r2SCAN+U run on TaWO4 (No. 65), (0 1 0) facet, top layer O, then TaWO2, from the bulk band edges finished: surface EA = 4.16 eV
PBEsol+U run on UBi2O6 (No. 164), (11-20) facet, 5.8 Å slab finished: surface EA = 3.70 eV